Calculated properties

r2SCAN+U, at the ground state's structure predicts that paraelectric LaGeBO5 has an estimated depth of Ce³⁺'s 5d level below the conduction band of -0.05 eV.

PBEsol, at the ground state's structure gives Ba8Sr8Y8Al5Si3O37N3 in P1 (site: Y1) an estimated depth of Ce³⁺'s 5d level below the conduction band of 0.74 eV.

r2SCAN+U, at the ground state's structure predicts that Sr3PI3 in I4132 has an estimated depth of Ce³⁺'s 5d level below the conduction band of 0.54 eV.

PBEsol, at the ground state's structure predicts that Cs2RbLuH6 in I4/m has an estimated depth of Ce³⁺'s 5d level below the conduction band of 0.76 eV.

r2SCAN+U, at the ground state's structure predicts that RbYO2 in R-3m has an estimated depth of Ce³⁺'s 5d level below the conduction band of 0.33 eV.

PBEsol, at the ground state's structure predicts that NaAcN2H2 in C2/m has an estimated depth of Ce³⁺'s 5d level below the conduction band of -0.47 eV.